Q: What does LDA give for NiAs-type NiBi?
A: The unit-cell volume (Z = 2) is 73.73 Å³ and the volume per atom is 18.43 Å³.

Q: What does PET-OMAD-S (machine-learned potential) give for Ga4B3As7 (R3m)?
A: The unit-cell volume (hexagonal axes) is 783.0 Å³ and the number of formula units Z is 3.

Task: estimate the r²SCAN result for Be2CdZn3Se6 (No. 156).
Answer: unit-cell volume 261.6 Å³ and number of formula units Z 1

Task: estimate the GFN1-xTB (tight binding) result for Ga4As3P (P-43m).
Answer: unit-cell volume (8 atoms) 189.1 Å³

Q: What does SevenNet-l3i5 (machine-learned potential) give for Ga2BNP2 (No. 8)?
A: The unit-cell volume is 169.9 Å³ and the number of formula units Z is 2.

Task: estimate the SevenNet-0 (machine-learned potential) result for MnP-type IrSi (Pnma).
Answer: unit-cell volume 117.0 Å³ and number of formula units Z 4

Q: What does r²SCAN give for Sr2IrGa (R3m)?
A: The unit-cell volume (hexagonal axes, 12 atoms) is 395.7 Å³.

Q: What does r²SCAN give for Al5P4Sb (No. 160)?
A: The unit-cell volume (hexagonal axes) is 664.4 Å³ and the number of formula units Z is 3.

Q: What does PET-OMat-S (machine-learned potential) give for TiNbCu4Al2 (No. 123)?
A: The unit-cell volume (16 atoms) is 223.2 Å³.

Q: What does PBEsol give for InAlN2 (No. 156)?
A: The unit-cell volume is 51.45 Å³, the number of atoms in the cell is 4 and the volume per atom is 12.86 Å³.

Task: estimate the PBEsol result for SrMgZn4 (P6/mmm).
Answer: unit-cell volume 120.3 Å³ and number of formula units Z 1

Task: estimate the CHGNet 0.3.0 (machine-learned potential) result for tetragonal NaNbO3 (P4/mbm).
Answer: unit-cell volume (10 atoms) 125.0 Å³

Task: estimate the MACE-MPA-0 (machine-learned potential) result for Mg2Co2Si (No. 127).
Answer: unit-cell volume 142.9 Å³ and number of atoms in the cell 10

Task: estimate the r²SCAN result for Li2AgTaO4 (No. 13).
Answer: unit-cell volume (Z = 2) 172.8 Å³

Task: estimate the r²SCAN result for RbK2Cu3Cl6 (No. 12).
Answer: unit-cell volume (Z = 2) 885.8 Å³ and volume per atom 36.91 Å³

Task: estimate the PBEsol result for Mn2Fe5Co3 (No. 10) (remark: doubtful).
Answer: unit-cell volume (10 atoms) 103.0 Å³ and volume per atom 10.30 Å³

Q: What does optB88-vdW give for Pd7Hg (No. 225)?
A: The unit-cell volume (Z = 4) is 515.6 Å³.

Q: What does r²SCAN give for CaYCu4Si4 (No. 123)?
A: The unit-cell volume is 157.8 Å³ and the number of atoms in the cell is 10.

Q: What does r²SCAN give for Eu(BF4)Cl (No. 31)?
A: The unit-cell volume (Z = 2) is 200.2 Å³.

Task: estimate the r2SCAN+rVV10+SOC result for K3AgZn2Se4 (No. 8).
Answer: unit-cell volume (Z = 2) 533.1 Å³

Q: What does r2SCAN+rVV10 give for Ca2SbBr (R-3m)?
A: The unit-cell volume (hexagonal axes) is 376.2 Å³ and the number of formula units Z is 3.

Q: What does r²SCAN give for ZnAu2RhO4 (No. 10)?
A: The unit-cell volume is 100.0 Å³ and the number of atoms in the cell is 8.

Task: estimate the SevenNet-0 (machine-learned potential) result for YSi2 (No. 191).
Answer: unit-cell volume 57.79 Å³, number of formula units Z 1 and volume per atom 19.26 Å³

Task: estimate the r²SCAN result for CsTaWO6 (No. 46).
Answer: unit-cell volume (Z = 4) 563.8 Å³